Calculated properties

With SOGGA, we obtain for triclinic Mo₂CuYO₈ [P1̄, #2] a volume of the unit cell (Z = 1) of 149.1 Å³.